DFT results

r2SCAN+rVV10 gives Ag2CuTeSe4 [No. 82] an unscreened Drude plasma energy of 1.89 eV, a smallest eigenvalue of the unscreened plasma frequency tensor of 1.57 eV, a lowest plasmon energy of 14.51 eV, a solar absorptance of an opaque sample of 61 %, a T_vis of a 10 nm film of 42 % and an energy width ΔE of the hyperbolic window of 0.00 eV.
DFT (r2SCAN) predicts that La3Ru2Ge7 [Cmmm] has an unscreened Drude plasma energy of 3.08 eV, a smallest eigenvalue of the unscreened plasma frequency tensor of 2.11 eV, a lowest plasmon energy of 15.34 eV, a solar absorptance of an opaque sample of 44 %, a T_vis of a 10 nm film of 24 % and an energy width ΔE of the hyperbolic window of 0.00 eV.
DFT (r2SCAN) predicts that Ti5Fe4Ir [No. 123] has an unscreened Drude plasma energy of 4.25 eV, a smallest eigenvalue of the unscreened plasma frequency tensor of 3.97 eV, a lowest plasmon energy of 14.90 eV, a solar absorptance of an opaque sample of 44 %, a T_vis of a 10 nm film of 23 % and an energy width ΔE of the hyperbolic window of 0.00 eV.
DFT (r2SCAN) predicts that C15 ZrZn2 has an unscreened Drude plasma energy of 4.16 eV, a lowest plasmon energy of 14.49 eV, a plasmonic quality factor −ε_1/ε_2 at 633 nm of 0.31, a solar absorptance of an opaque sample of 41 %, a T_vis of a 10 nm film of 30 % and an average imaginary part of the interband relative permittivity (800–2500 nm) of 40.
r2SCAN+rVV10 gives Ba4AsSBr2 [No. 10] an unscreened Drude plasma energy of 2.85 eV, a lowest plasmon energy of 1.26 eV, a width of the transparency window above the plasmon of 0.85 eV, a solar absorptance of an opaque sample of 73 %, a T_vis of a 10 nm film of 82 % and an energy width ΔE of the hyperbolic window of 0.00 eV.
DFT (r2SCAN) gives MnCoGa2 [P4/mmm] an unscreened Drude plasma energy of 3.18 eV, a smallest eigenvalue of the unscreened plasma frequency tensor of 2.34 eV, a lowest plasmon energy of 16.05 eV, a solar absorptance of an opaque sample of 45 %, a T_vis of a 10 nm film of 19 % and an energy width ΔE of the hyperbolic window of 0.00 eV.
DFT (r2SCAN) predicts that BaNi3Al2 [P6/mmm] has an unscreened Drude plasma energy of 4.37 eV, a smallest eigenvalue of the unscreened plasma frequency tensor of 2.62 eV, a lowest plasmon energy of 11.09 eV, a plasmonic quality factor −ε_1/ε_2 at 633 nm of 0.79, a solar absorptance of an opaque sample of 38 % and a T_vis of a 10 nm film of 45 %.
DFT (r2SCAN) gives La3IrIn3Ge2 [No. 189] an unscreened Drude plasma energy of 2.37 eV, a smallest eigenvalue of the unscreened plasma frequency tensor of 2.03 eV, a lowest plasmon energy of 13.18 eV, a solar absorptance of an opaque sample of 49 %, a T_vis of a 10 nm film of 21 % and an energy width ΔE of the hyperbolic window of 0.00 eV.